Computed values

## CoYB₄ in Pbam, No. 55
r2SCAN, quasi-harmonic to first order, at constant pressure, with the electrons' part, if any results
Cp(300 K) from r2SCAN: 100.2 J/(mol K)

## vaterite-type terbium orthoborate (TbBO3) in C2/c, No. 15
r2SCAN, quasi-harmonic to first order, at constant pressure, with the electrons' part, if any results
Cp(300 K) from r2SCAN: 80.0 J/(mol K)

## Al₅Co₆Mn in Cmmm, No. 65
r2SCAN, quasi-harmonic to first order, at constant pressure, with the electrons' part, if any results
Cp(300 K) from r2SCAN: 266 J/(mol K)

## Al₁₆SiAs₁₅ in I-43m, No. 217
r2SCAN, quasi-harmonic to first order, at constant pressure, with the electrons' part, if any results
Cp(300 K) from r2SCAN: 710 J/(mol K)

## Cu₃Hf in Pmmn, No. 59
r2SCAN, quasi-harmonic to first order, at constant pressure, with the electrons' part, if any results
Cp(300 K) from r2SCAN: 98.8 J/(mol K)

## cubic barium stannate (BaSnO3) in Pm-3m, No. 221
r2SCAN, quasi-harmonic to first order, at constant pressure, with the electrons' part, if any results
Cp(300 K) from r2SCAN: 105.0 J/(mol K)

## CaBO₃H in P2₁/c, No. 14
r2SCAN, quasi-harmonic to first order, at constant pressure, with the electrons' part, if any results
Cp(300 K) from r2SCAN: 85.8 J/(mol K)

## moganite (SiO2) in C2/c
r2SCAN, quasi-harmonic to first order, at constant pressure, with the electrons' part, if any results
Cp(300 K) from r2SCAN: 44.4 J/(mol K)
experiment: SiO2 (amorphous): heat capacity = 43.8 J/(mol K) (273 to 373 K)

## Ruddlesden–Popper Zr₂Ba₃O₇
r2SCAN, quasi-harmonic to first order, at constant pressure, with the electrons' part, if any results
Cp(300 K) from r2SCAN: 258 J/(mol K)

## BaBO3 in Pnma
r2SCAN, quasi-harmonic to first order, at constant pressure, with the electrons' part, if any results
Cp(300 K) from r2SCAN: 92.0 J/(mol K)

## CoTcZr₂ in Fm-3m, No. 225
r2SCAN, quasi-harmonic to first order, at constant pressure, with the electrons' part, if any results
Cp(300 K) from r2SCAN: 96.0 J/(mol K)

## CdAl2S4 in Cmcm
r2SCAN, quasi-harmonic to first order, at constant pressure, with the electrons' part, if any results
Cp(300 K) from r2SCAN: 151.2 J/(mol K)

## hexagonal ditantalum nitride (Ta2N) in P-31m, No. 162
r2SCAN, quasi-harmonic to first order, at constant pressure, with the electrons' part, if any results
Cp(300 K) from r2SCAN: 62.4 J/(mol K)
experiment: Ta2N (phase not stated): heat capacity = 16.202 cal/(mol K) (298 K)

## Cu2Al3 in P-3m1
r2SCAN, quasi-harmonic to first order, at constant pressure, with the electrons' part, if any results
Cp(300 K) from r2SCAN: 116.0 J/(mol K)

## LaGaOSe2 in Pca21
r2SCAN, quasi-harmonic to first order, at constant pressure, with the electrons' part, if any results
Cp(300 K) from r2SCAN: 116.0 J/(mol K)

## AlPtSc in Pnma, No. 62
r2SCAN, quasi-harmonic to first order, at constant pressure, with the electrons' part, if any results
Cp(300 K) from r2SCAN: 71.1 J/(mol K)

## BaTlO₃ in Imma, No. 74
r2SCAN, quasi-harmonic to first order, at constant pressure, with the electrons' part, if any results
Cp(300 K) from r2SCAN: 116.5 J/(mol K)

## anti-NiAs-type rhodium monoboride (RhB)
r2SCAN, quasi-harmonic to first order, at constant pressure, with the electrons' part, if any results
Cp(300 K) from r2SCAN: 40.6 J/(mol K)

## V6MnGa in Pm-3
r2SCAN, quasi-harmonic to first order, at constant pressure, with the electrons' part, if any results
Cp(300 K) from r2SCAN: 187.2 J/(mol K)

## sodalite-type tetracalcium trialuminate (Ca4Al6O13)
r2SCAN, quasi-harmonic to first order, at constant pressure, with the electrons' part, if any results
Cp(300 K) from r2SCAN: 400 J/(mol K)

## Hf2Ni in I4/mcm
r2SCAN, quasi-harmonic to first order, at constant pressure, with the electrons' part, if any results
Cp(300 K) from r2SCAN: 75.6 J/(mol K)

## Al₅Y₉S₂₁ in R3, No. 146
r2SCAN, quasi-harmonic to first order, at constant pressure, with the electrons' part, if any results
Cp(300 K) from r2SCAN: 788 J/(mol K)

## TiAl₁₀Ba₃O₂₀ in C2/m, No. 12
r2SCAN, quasi-harmonic to first order, at constant pressure, with the electrons' part, if any results
Cp(300 K) from r2SCAN: 592 J/(mol K)

## WBeN₂ in R3m, No. 160
r2SCAN, quasi-harmonic to first order, at constant pressure, with the electrons' part, if any results
Cp(300 K) from r2SCAN: 64.0 J/(mol K)

## Ca4Ta2O9 in P-3c1
r2SCAN, quasi-harmonic to first order, at constant pressure, with the electrons' part, if any results
Cp(300 K) from r2SCAN: 296 J/(mol K)

## antiperovskite Co3SnC in Pm-3m
r2SCAN, quasi-harmonic to first order, at constant pressure, with the electrons' part, if any results
Cp(300 K) from r2SCAN: 110.0 J/(mol K)

## NiCoLa₄ in P2₁/m, No. 11
r2SCAN, quasi-harmonic to first order, at constant pressure, with the electrons' part, if any results
Cp(300 K) from r2SCAN: 151.8 J/(mol K)

## scheelite-type yttrium arsenate (YAsO4) in I4₁/a, No. 88
r2SCAN, quasi-harmonic to first order, at constant pressure, with the electrons' part, if any results
Cp(300 K) from r2SCAN: 109.8 J/(mol K)
experiment: YAsO4 (I41/amd): heat capacity = 120.75 J/(mol K) (single crystal, 298.15 K)

## CsCl-type InNi
r2SCAN, quasi-harmonic to first order, at constant pressure, with the electrons' part, if any results
Cp(300 K) from r2SCAN: 51.0 J/(mol K)

## B3 beryllium selenide (BeSe)
r2SCAN, quasi-harmonic to first order, at constant pressure, with the electrons' part, if any results
Cp(300 K) from r2SCAN: 40.0 J/(mol K)

## YLiS₂ in R-3m, No. 166
r2SCAN+rVV10, quasi-harmonic to first order, at constant pressure, with the electrons' part, if any results
Cp(300 K) from r2SCAN: 94.8 J/(mol K)

## SnZnCu₂Se₂S₂ in C2, No. 5
r2SCAN, quasi-harmonic to first order, at constant pressure, with the electrons' part, if any results
Cp(300 K) from r2SCAN: 188.8 J/(mol K)